Calculated properties

Within r²SCAN, TaNb4Rh5 [P4/mmm] is found to have a real part of the dielectric function at 633 nm of 3.9 and an imaginary part of the dielectric constant at a wavelength of 633 nm of 36.

orthorhombic Co1 Cu3 Ni1 [Imm2] (under 20 GPa) was studied in OFR2, where its DOS within ~0.2 eV of E<sub>F</sub> equals 0.727 states/eV per atom, its spin polarization around the Fermi energy equals -51.06 % and its maximum spin magnetic moment on a single atom equals 1.572 Bohr magnetons.

hexagonal Bi3 Ga1 Nd5(10-10) [P6<sub>3</sub>/mcm] was studied in RPBE (remark: on (10−10), next to Nd), where its RPBE energy barrier for CO<sub>2</sub> dissociation from the molecularly adsorbed state equals 0.65 eV, its DFT-RPBE energy of side-by-side CO<sub>2</sub> dissociation products equals -1.74 eV and its transition-state energy E<sub>TS</sub> for dissociative adsorption of CO<sub>2</sub> with the RPBE functional equals -0.51 eV.

Within r²SCAN+U, monoclinic Cu2 F6 Y1 [C2/m] is found to have a μ<sub>0M</sub> of 0.096 T and a spin polarisation P(E<sub>F</sub>) of -100 %.

Within r²SCAN, a complex of a Ge substitutional on Ga and an Al substitutional on Ga (Ge<sub>Ga</sub>–Al<sub>Ga</sub>) in β-Ga<sub>2</sub>O<sub>3</sub> is found to have a lowest calculated energy vs. the NN pair (charge +1, separation 4.47 Å) of 0.01 eV.

orthorhombic Nb1 Pd1 Pt1 Ru1 [Pmmm] was studied in r²SCAN, where its volume equals 15 Å³/atom.

Within r²SCAN+rVV10 with HSE06 band edges, KAuO<sub>2</sub> (011) with a TlSe (110) overlayer is found to have a valence band discontinuity ΔE<sub>v</sub> (positive if higher in TlSe) of 1.71 eV and a conduction band discontinuity ΔE<sub>c</sub> (positive if higher in TlSe) of -0.66 eV.

Ag16Mg8InGa7F56 [C2/m] was studied in r²SCAN, where its magnetic moment per atom equals 0.0 μB per atom.

Within SevenNet-l3i5+D3(BJ) (machine-learned potential), orthorhombic Ba2 F6 Pb1 [Immm] (biaxially strained by +1.6% in the (010) plane, cell otherwise fixed) (remark: without LO-TO splitting) is found to have a top zone-centre optical mode of 293 1/cm.

Bi2AsS2 [C2/m] (at 300 K) was studied in r²SCAN+rVV10, where its lattice thermal conductivity κ<sub>L</sub> equals 2.0 W/m-K, its lattice thermal conductivity κ<sub>pure</sub> of isotopically pure material equals 2.0 W/m-K, its κ<sub>L</sub> at 100 nm grain size equals 1.4 W/m-K, its lattice thermal diffusivity (D<sub>lat</sub>) equals 1.3 mm²/s, its volumetric heat capacity at constant volume equals 1.53 MJ/(m³ K) and its heat-capacity-weighted relative anharmonic linewidth (% of phonon frequency) equals 3.2.

Within r²SCAN, tetragonal Ba2 Ca1 F2 Se2 [P-4m2] is found to have an electron effective mass m* of 0.87 m_e.

Within HSE, ZrNb3O6 [R-3] is found to have a calculated min. direct gap of 2.22 eV, a calculated band gap with SOC of 1.95 eV, a theoretical density of 5.56 g/cc and an energy relative to competing phases of -40 meV atom⁻¹.

Within r²SCAN, HoAu [Cmcm] is found to have an electronic density of states at the Fermi level N(E<sub>F</sub>) of 0.65 per eV per atom.

Within DD-PBE0, tetragonal O2 Te1 Y2 [I4/mmm] (biaxially strained by +2% in the (110) plane, cell otherwise fixed) is found to have a calculated band gap of 1.8 eV.

Within r²SCAN, KRu2P2 [I4/mmm] is found to have an absorptive part ε<sub>2</sub> of the interband dielectric function averaged from 800 to 2500 nm of 7.2.

Within r²SCAN, the B 1s core level of monoclinic B1 Ga7 N8 [Cm] (reference: ZrB2, in space group 191) is found to have a core-level-to-VBM binding energy difference of 189.68 eV, a XPS chemical shift of 1.78 eV, a ΔBE (initial-state contribution) of 0.45 eV and a final-state contribution to the CLS of 1.33 eV.